Calculated properties

Within r2SCAN+SOC, CrCoLi4O6 (No. 5) is found to have a magnetocrystalline anisotropy coefficient of 0.12 MJ/m³, a magnetocrystalline anisotropy (MCA) of 0.037 meV per magnetic atom and a net spin magnetization of 0.36 T.

Within r2SCAN+SOC, Ir3Mn (No. 139) is found to have a magnetocrystalline anisotropy coefficient of -5.23 MJ/m³ and a magnetocrystalline anisotropy (MCA) of -1.8 meV per magnetic atom.

hexagonal FeInO3 (P63/mmc) was studied in r2SCAN+SOC, where its magnetocrystalline anisotropy coefficient equals 1.08 MJ/m³ and its magnetocrystalline anisotropy (MCA) equals 0.40 meV per magnetic atom.

Within r2SCAN+SOC, Fe2CaSi2B (No. 123) is found to have a magnetocrystalline anisotropy coefficient of -0.46 MJ/m³ and a magnetocrystalline anisotropy (MCA) of -0.12 meV per magnetic atom.

Within r2SCAN+SOC, VTi2Te4 (No. 8) is found to have a magnetocrystalline anisotropy coefficient of 0.14 MJ/m³ and a magnetocrystalline anisotropy (MCA) of 0.080 meV per magnetic atom.

CoSr2O4 (No. 64) was studied in r2SCAN+SOC, where its magnetocrystalline anisotropy coefficient equals 0.0044 MJ/m³, its magnetocrystalline anisotropy (MCA) equals 0.0025 meV per magnetic atom and its net spin magnetization equals 0.38 T.

Within r2SCAN+SOC, FeLa2N3 (No. 15) is found to have a magnetocrystalline anisotropy coefficient of 0.27 MJ/m³ and a magnetocrystalline anisotropy (MCA) of 0.15 meV per magnetic atom.

Within r2SCAN+SOC, IrCo (No. 12) is found to have a magnetocrystalline anisotropy coefficient of 18.4 MJ/m³, a magnetocrystalline anisotropy (MCA) of 2.9 meV per magnetic atom, a μ₀H_K of 40 T, a hardness parameter κ of 4.16, an upper bound on (BH)_max of 266 kJ/m³ and a net spin magnetization of 1.16 T.